compound  space group  theory  result
Na2PNO6  Pm, no. 6  DFT (PBEsol)  volume of the unit cell (Z = 1) 138.9 Å³; volume per atom 13.89 Å³
InRb2CsBr3Cl  Pm, no. 6  DFT-LDA  unit cell volume (Z = 1) 286.9 Å³
GaCuSi2O6  C2/c, no. 15  HSE06 hybrid DFT  unit-cell volume 563.2 Å³; number of formula units Z 4
Sr2SSe  R-3m, no. 166  DFT (PBEsol)  unit cell volume (hexagonal axes) 337.5 Å³; number of formula units Z 3
B2 MnNi  -  r2SCAN meta-GGA  cell volume 24.88 Å³; number of formula units Z 1; volume per atom 12.44 Å³
ReNbTa2Se8  Pmm2, no. 25  r2SCAN+rVV10  unit cell volume 260.7 Å³; number of formula units Z 1; volume per atom 21.72 Å³
BiAuRb2  P63/mmc, no. 194  r2SCAN+rVV10  unit cell volume (Z = 2) 287.0 Å³; volume per atom 35.87 Å³
Y3PdNiCuSi3  P-6  HISS  unit cell volume 158.1 Å³; number of formula units Z 1; volume per atom 17.57 Å³
tungsten diselenide  P-6m2, no. 187  HSE06+D3  cell volume 62.34 Å³; number of formula units Z 1; volume per atom 20.78 Å³
Zr3Li  Cmcm, no. 63  PET-MAD-S 1.6 (machine-learned potential)  cell volume (Z = 4) 353.3 Å³; volume per atom 22.08 Å³
Zn4La  I4/mmm, no. 139  HSE06 hybrid DFT  cell volume 195.2 Å³; number of atoms in the cell 10
SnPdLa  Pnma, no. 62  r2SCAN meta-GGA  unit cell volume (12 atoms) 295.2 Å³
PtNiTi2Ge2  P-4m2, no. 115  DFT (PBEsol)  cell volume V (6 atoms) 95.80 Å³; volume per atom 15.97 Å³
TiPtPd  P4/nmm  vdW-DF2  unit cell volume 102.9 Å³; number of atoms in the cell 6; volume per atom 17.14 Å³
GaAl3In4O12  P-1, no. 2  HSE06 hybrid DFT  unit cell volume 198.5 Å³; number of formula units Z 1
Pd4Au4Ge  I4/mmm, no. 139  HSE06 hybrid DFT  cell volume V 293.4 Å³; number of atoms in the cell 18
CaCs2Cl2I2  I4/mmm, no. 139  PET-OMAD-S (machine-learned potential)  cell volume (Z = 2) 549.1 Å³; volume per atom 39.22 Å³
Sb3As5Te6  Pm, no. 6  MACE-MPA-0 (machine-learned potential)  unit cell volume 402.9 Å³; number of formula units Z 1; volume per atom 28.78 Å³
TiRuSi4  R-3m, no. 166  DFT (PBEsol)  unit-cell volume (hexagonal axes) 276.2 Å³; number of atoms in the cell 18
NbTa3C4  Cmmm, no. 65  DFT (PBEsol)  volume of the unit cell 175.6 Å³; number of formula units Z 2
LaMn6GaGe5  Cm  r2SCAN meta-GGA  volume of the conventional unit cell 429.0 Å³; number of formula units Z 2
TaGe2Sb  R3m, no. 160  DFT (PBEsol)  unit cell volume (hexagonal axes) 242.1 Å³; number of atoms in the cell 12; volume per atom 20.17 Å³
Pb4O2SBr2  C2/m, no. 12  rVV10  unit cell volume 471.4 Å³; number of formula units Z 2
PtSSe  R-3m, no. 166  optB88-vdW  volume of the unit cell (hexagonal axes) 376.1 Å³; number of formula units Z 6
Zn4Mg2Se3Te3  P3m1, no. 156  PET-OMAD-S (machine-learned potential)  conventional cell volume (Z = 1) 318.8 Å³
Pb3Sn  Pmmn, no. 59  r2SCAN meta-GGA  unit cell volume 322.6 Å³; number of formula units Z 2
HgSiN2  P-6m2, no. 187  vdW-DF  volume of the unit cell (4 atoms) 62.95 Å³; volume per atom 15.74 Å³
Os4ThAs9P3  R3, no. 146  r2SCAN meta-GGA  unit cell volume (hexagonal axes) 905.2 Å³; number of atoms in the cell 51
Sr2PtHg  R3m  HSE06 hybrid DFT  cell volume (hexagonal axes, Z = 3) 441.6 Å³
Zn2SnCuO4  P2/m, no. 10  MACE-MPA-0 (machine-learned potential)  volume of the unit cell (8 atoms) 106.2 Å³
rock-salt niobium(IV) carbide  -  r2SCAN+D4  unit-cell volume (8 atoms) 89.52 Å³
ZnBiBr  Cmcm  HSE06+D3(BJ)  unit cell volume (Z = 4) 359.1 Å³